First-principles data

| formula | symmetry | method | real part of the dielectric constant at a wavelength of 633 nm | imaginary part of the relative permittivity at 633 nm |
|---|---|---|---|---|
| Pt7Sn3 | C2/m | r2SCAN meta-GGA | 1.8 | 35 |
| Ge₂PdZr₆ | P-62m | r2SCAN meta-GGA | -0.52 | 21 |
| ordered LaCo₂Ga₀.₅Al₀.₅ | P-3m1 | r2SCAN meta-GGA | -6.8 | 17 |
| CHf₃Zn₃ | Fd-3m | r2SCAN meta-GGA | -0.35 | 20 |
| NiSTl | P2₁/c | r2SCAN+rVV10 | 7.4 | 14 |
| PdPt₆W | P4/mmm | r2SCAN meta-GGA | -19 | 38 |
| Sr2CaSn8 | C2/m | r2SCAN meta-GGA | -1.7 | 24 |
| Al₈RhY₂ | P4/mmm | r2SCAN meta-GGA | 3.6 | 25 |
| PdSrZn₂ | Cmcm | r2SCAN meta-GGA | -11 | 11 |
| Ge₃PrRh | I4mm | r2SCAN meta-GGA | -2.1 | 27 |
| Ca₂Ga₂LaNi₄ | C2/m | r2SCAN meta-GGA | -4.0 | 16 |
| Hf2Ir6B | Fm-3m | r2SCAN meta-GGA | 14 | 18 |
| Ge₂PZn | Pmm2 | r2SCAN meta-GGA | 11 | 6.4 |
| SrNiSn | C2/m | r2SCAN meta-GGA | -1.6 | 12 |
| GaGeHf₄ | I422 | r2SCAN meta-GGA | 4.2 | 13 |
| La5IrS4 | I4/mmm | r2SCAN+rVV10 | 0.25 | 4.8 |
| Hf₁₀NiSb₄Sn | I422 | r2SCAN meta-GGA | -2.0 | 16 |
| BiSn | P4/nmm | r2SCAN+rVV10 | -9.3 | 31 |
| CaAuInGa | C2/m | r2SCAN meta-GGA | -3.1 | 21 |
| NiIrGe2 | Pmc21 | r2SCAN meta-GGA | 4.9 | 22 |
| Ba3CaY3Te8 | R-3m | r2SCAN+rVV10 | 6.8 | 0.53 |
| Mg₅Pt | Cmcm | r2SCAN meta-GGA | -22 | 12 |
| YMg2Ga | P4/mmm | r2SCAN meta-GGA | 3.6 | 20 |
| AgPd₆Ta | P4/mmm | r2SCAN meta-GGA | 9.6 | 49 |